Calculated properties

Q: What does r2SCAN give for CuZnP2O7 (P-1)?
A: The effective hole mass along a direction tilted 4° from the c axis is 4.1 mₑ, the hole effective mass along a direction 8° from [110] is 10 mₑ and the hole effective mass along a direction 11° from [1−10] is 26 mₑ.

Q: What does r²SCAN+rVV10 give for HfCe2Sr3As6 (C2/m)?
A: The m_h* (∥ b) is 0.79 mₑ, the a-axis hole effective mass is 0.79 mₑ and the effective mass of holes along c* is 1.3 mₑ.

Task: estimate the r²SCAN+rVV10 result for C13H11BrN2O (P-1).
Answer: hole effective mass m_h* at 6° from [100] 2.7 mₑ, hole effective mass along a direction 8° from [1−11] 6.6 mₑ and hole effective mass along a direction 27° from [011] 30 mₑ

Task: estimate the r²SCAN+rVV10 result for HgPbS2 (R-3m).
Answer: in-plane (ab) hole effective mass 1.1 mₑ and hole effective mass along [001] 0.60 mₑ

Q: What does r²SCAN+rVV10 give for CaK3Rb3Br8 (R-3m)?
A: The in-plane (ab) hole effective mass is 6.2 mₑ and the hole effective mass along [001] is 6.7 mₑ.

Task: estimate the r2SCAN result for ZrDyLiS4 (Imma).
Answer: a-axis hole effective mass 0.42 mₑ, hole effective mass along [001] 1.2 mₑ and m_h* (∥ b) 2.0 mₑ

Q: What does r2SCAN give for CaTiB2O6 (R-3)?
A: The in-plane (ab) hole effective mass is 1.6 mₑ and the hole effective mass along [001] is 5.7 mₑ.

Q: What does r²SCAN+rVV10 give for C15H15Hf (P63/m)?
A: The in-plane (ab) hole effective mass is 19 mₑ.

Task: estimate the r2SCAN result for CsNaPtH6 (P312).
Answer: in-plane (ab) hole effective mass 1.6 mₑ and hole effective mass along [001] 3.5 mₑ

Task: estimate the r²SCAN+U+rVV10 result for MnTl2RbBr6 (P1).
Answer: hole effective mass along a direction 13° from [11−1] 1.4 mₑ, hole effective mass along a direction 12° from [111] 3.6 mₑ and hole mass m_h at 8° off the b-axis 5.8 mₑ

Q: What does r²SCAN+rVV10 give for Sc2I3Br (C2/m)?
A: The m_h* (∥ b) is 0.85 mₑ, the a-axis hole effective mass is 6.2 mₑ and the effective mass of holes along c* is 22 mₑ.

Q: What does r2SCAN give for PbGaSbO6 (P-31c)?
A: The in-plane (ab) hole effective mass is 18 mₑ and the hole effective mass along [001] is 2.4 mₑ.

Q: What does r2SCAN give for BaCuPd2F8 (P-1)?
A: The hole effective mass along a direction 12° from [011] is 12 mₑ, the hole effective mass along a direction 30° from [11−1] is 16 mₑ and the hole effective mass along a direction 25° from [1−10] is 26 mₑ.

Q: What does r²SCAN+U give for VMn2F8 (I-42m)?
A: The in-plane (ab) hole effective mass is 2.6 mₑ and the hole effective mass along [001] is 9.3 mₑ.

Q: What does r2SCAN give for La2SiO4Se (Pbcm)?
A: The m_h* (∥ b) is 0.37 mₑ and the a-axis hole effective mass is 9.8 mₑ.

Q: What does r²SCAN+U give for CrVO4-type TiPO4 (Cmcm)?
A: The hole effective mass along [001] is 5.5 mₑ, the a-axis hole effective mass is 9.0 mₑ and the m_h* (∥ b) is 47 mₑ.

Q: What does r2SCAN give for Ba10N5ClF4 (R-3m)?
A: The in-plane (ab) hole effective mass is 3.5 mₑ.

Task: estimate the r²SCAN+rVV10 result for MnBaGeS4 (Fdd2).
Answer: m_h* (∥ b) 4.9 mₑ and hole effective mass along [001] 15 mₑ

Task: estimate the r²SCAN+rVV10 result for C9H13NO5 (P-1).
Answer: hole mass m_h at 3° off the b-axis 4.1 mₑ, effective hole mass along a direction tilted 7° from the c axis 22 mₑ and hole effective mass at 4 degrees from the direction perpendicular to the bc plane 38 mₑ

Q: What does r²SCAN+rVV10 give for BiSe2 (C2/m)?
A: The hole effective mass along a direction 9° from [10−1] is 0.41 mₑ, the m_h* (∥ b) is 0.61 mₑ and the hole effective mass m_h* at 27° from the (001) normal is 2.3 mₑ.

Q: What does r2SCAN give for BiMg2O2(AsO4) (Cmcm)?
A: The a-axis hole effective mass is 1.6 mₑ, the hole effective mass along [001] is 4.5 mₑ and the m_h* (∥ b) is 17 mₑ.

Q: What does r²SCAN+rVV10 give for ScLi2Cs3Br8 (P-3m1)?
A: The in-plane (ab) hole effective mass is 8.7 mₑ.

Task: estimate the r²SCAN+rVV10 result for PS3F (Pc).
Answer: m_h* (∥ b) 1.3 mₑ, hole effective mass m_h* at 10° from [100] 1.3 mₑ and hole effective mass m_h* at 10° from the (001) normal 2.3 mₑ

Q: What does r²SCAN+U give for VTiO4 (P2_1/c)?
A: The hole effective mass m_h* at 20° from the (001) normal is 4.8 mₑ, the m_h* (∥ b) is 19 mₑ and the hole effective mass m_h* at 20° from [100] is 23 mₑ.